Computed values

6H-ZnRbF3 was studied in DFT (r2SCAN), where its rms atomic displacement of rubidium per Cartesian direction at 298 K equals 0.112 angstrom, its rms atomic displacement of zinc per Cartesian direction at 298 K equals 0.084 angstrom and its rms atomic displacement of fluorine per Cartesian direction at 298 K equals 0.115 angstrom. Within r2SCAN+rVV10, beta-GaTe is found to have an rms atomic displacement of gallium per Cartesian direction at 298 K of 0.127 angstrom and an rms atomic displacement of tellurium per Cartesian direction at 298 K of 0.122 angstrom.